Calculated properties

Pm$\bar{3}$m LaMg (100) on a F$\bar{4}$3m InAs (100) substrate | r2SCAN+rVV10 | shortest interatomic distance across the interface: 2.66 angstrom
I4/m Hf5Te4(110) on P4/nmm LaSF(001) | r2SCAN+rVV10 | shortest interatomic distance across the interface: 2.54 angstrom | interfacial dipole: -0.89 eV
I$\bar{4}$2d CdSnP$_{2}$ (100) on a P$\bar{4}$m2 AlInAs$_{2}$ (001) [zincblende (100)] substrate, fit 3 | r2SCAN+rVV10 | shortest interatomic distance across the interface: 2.34 angstrom
P4$_{2}$/mnm IrO$_{2}$ (100) on a Fm$\bar{3}$m Li$_{2}$Te (110) substrate, fit 2 | r2SCAN+rVV10 | shortest interatomic distance across the interface: 1.80 angstrom | interfacial dipole: 1.61 eV
I$\bar{4}$2d SiO$_{2}$ (110) on a Pnma PbCl$_{2}$ (001) substrate | r2SCAN+rVV10 | shortest interatomic distance across the interface: 2.05 angstrom
Fm$\bar{3}$m NiSi$_{2}$ (111) on a P4$_{1}$2$_{1}$2 SiO$_{2}$ (101) substrate | r2SCAN+rVV10 | shortest interatomic distance across the interface: 1.64 angstrom | interfacial dipole: -2.69 eV
Fm$\bar{3}$m TiC (100) on a P4mm PbTiO$_{3}$ (210) substrate | r2SCAN+rVV10 | shortest interatomic distance across the interface: 2.00 angstrom | interfacial dipole: 0.16 eV
P6$_{3}$mc MoN (10$\bar{1}$0) on an I4/mmm Ba$_{2}$ZnN$_{2}$ (001) substrate | r2SCAN+rVV10 | shortest interatomic distance across the interface: 1.93 angstrom
Pm$\bar{3}$m LaPd$_{3}$ (110) on a P4$_{2}$/nmc HfO$_{2}$ (100) substrate | r2SCAN+rVV10 | shortest interatomic distance across the interface: 2.28 angstrom | interfacial dipole: 0.94 eV
R32 Ni$_{3}$Se$_{2}$ (10$\bar{1}$1) on a P4/nmm LaOCl (001) substrate | r2SCAN+rVV10 | shortest interatomic distance across the interface: 2.40 angstrom | interfacial dipole: 0.371 eV
R$\bar{3}$ ZnPdF$_{6}$ (0001) on a Fd$\bar{3}$m Si (111) substrate | r2SCAN+rVV10 | shortest interatomic distance across the interface: 1.60 angstrom
Immm V$_{3}$B$_{4}$ (001) on a Pm$\bar{3}$m CsPbF$_{3}$ (100) substrate | r2SCAN+rVV10 | shortest interatomic distance across the interface: 1.86 angstrom | interfacial dipole: 0.81 eV
Fm$\bar{3}$m ThGe (100) on a P4mm PbTiO$_{3}$ (210) substrate | r2SCAN+rVV10 | shortest interatomic distance across the interface: 2.38 angstrom | interfacial dipole: 0.38 eV
I-42d SiO2(100) on Pm-3m SrZrO3(110) | r2SCAN+rVV10 | shortest interatomic distance across the interface: 1.61 angstrom
Fm-3m TiN(100) on P21/m ZrSe3(001) | r2SCAN+rVV10 | shortest interatomic distance across the interface: 2.88 angstrom | interfacial dipole: -2.17 eV
Pnnm CaCl$_{2}$ (010) on a Fd$\bar{3}$m Si (111) substrate, fit 2 | r2SCAN+rVV10 | shortest interatomic distance across the interface: 2.18 angstrom
P63/mmc La(0001) on Pm-3m CsPbF3(100), fit 2 | r2SCAN+rVV10 | shortest interatomic distance across the interface: 2.27 angstrom | interfacial dipole: 0.352 eV
Immm CsS(010) on Fd-3m Si(111) | r2SCAN+rVV10 | shortest interatomic distance across the interface: 2.23 angstrom
P3221 SiO2(01-11) on Ia-3 In2O3(100) | r2SCAN+rVV10 | shortest interatomic distance across the interface: 1.58 angstrom
Im-3m Nb(100) on Fm-3m SrS(100) | r2SCAN+rVV10 | shortest interatomic distance across the interface: 2.64 angstrom | interfacial dipole: 1.60 eV
P4/mmm MnGa(001) on Pnma Sb2S3(100) | r2SCAN+rVV10 | shortest interatomic distance across the interface: 2.36 angstrom
I4$_{1}$/amd Sn (100) on a R$\bar{3}$m Sb$_{2}$Te$_{3}$ (0001) substrate | r2SCAN+rVV10 | shortest interatomic distance across the interface: 3.27 angstrom | interfacial dipole: -0.22 eV
Fm$\bar{3}$m Al (100) on a P6$_{3}$mc GaN (10$\bar{1}$0) substrate | r2SCAN+rVV10 | shortest interatomic distance across the interface: 1.90 angstrom | interfacial dipole: -0.0519 eV
P6$_{4}$22 TaSi$_{2}$ (10$\bar{1}$0) on a Pnma Sb$_{2}$S$_{3}$ (100) substrate | r2SCAN+rVV10 | shortest interatomic distance across the interface: 2.17 angstrom | interfacial dipole: -1.09 eV
Fm$\bar{3}$m Pt (111) on a R$\bar{3}$m Bi$_{2}$Te$_{3}$ (0001) substrate | r2SCAN+rVV10 | shortest interatomic distance across the interface: 2.52 angstrom
4H SiC (0001)B on a F$\bar{4}$3m GaN (111)A substrate | r2SCAN+rVV10 | shortest interatomic distance across the interface: 1.94 angstrom
Fm$\bar{3}$m Al (111) on a Cc Cu$_{2}$SiS$_{3}$ (010) substrate | r2SCAN+rVV10 | shortest interatomic distance across the interface: 2.39 angstrom | interfacial dipole: -0.893 eV
R-3c Al2O3(01-12) on P3121 GeO2(10-11) | r2SCAN+rVV10 | shortest interatomic distance across the interface: 1.77 angstrom
Fm$\bar{3}$m ZrB$_{12}$ (100) on a P4$_{2}$/nmc ZrO$_{2}$ (001) substrate | r2SCAN+rVV10 | shortest interatomic distance across the interface: 1.43 angstrom | interfacial dipole: -0.180 eV
P6$_{3}$/mmc AlTi$_{4}$N$_{3}$ (0001) on a P4/nmm LaCuOSe (101) substrate | r2SCAN+rVV10 | shortest interatomic distance across the interface: 2.03 angstrom | interfacial dipole: 1.73 eV
Fm-3m Al(110) on Pmn21 Cu2ZnSiS4(010) | r2SCAN+rVV10 | shortest interatomic distance across the interface: 2.38 angstrom | interfacial dipole: -0.356 eV
P6$_{3}$mc MoN (10$\bar{1}$0) on a F$\bar{4}$3m ZnSe (100) substrate | r2SCAN+rVV10 | shortest interatomic distance across the interface: 2.04 angstrom